Calculated properties

| compound | space group | method | remark | net magnetic moment [μB per formula unit] |
|---|---|---|---|---|
| Zr₂TcAg | Fm3̄m, No. 225 | PBE | - | 0.00 |
| Lu₂In | Pnma, No. 62 | r2SCAN | - | 0.00 |
| AsSeI | Pnma | rev-vdW-DF2 | - | 0.00 |
| Fe₂Al₅Ge₃ | R3̄m, No. 166 | r2SCAN | - | 0.00 |
| Sr₂MgGe₂O₇ melilite | - | PBEsol | - | 0.00 |
| MnTe | P42/mnm | PBEsol+SOC | not the ground state | 4.97 |
| In3O4 | R3m | r2SCAN | - | 0.00 |
| LaMn₂Ge₂ | Fmmm, No. 69 | MS-PBEl | another spin order may be lower | 7.73 |
| lithium trifluoroberyllate (LiBeF₃) | Fmmm, No. 69 | r2SCAN+rVV10 | - | 0.00 |
| AgMnCdAlO₄ | I4̄, No. 82 | PBEsol+U | another spin order may be lower | 5.00 |
| Y₃ZnS₂ | Cmcm, No. 63 | r2SCAN | - | 0.00 |
| CdNi₃O₄ | Pm3̄m, No. 221 | PBEsol | another spin order may be lower | 5.52 |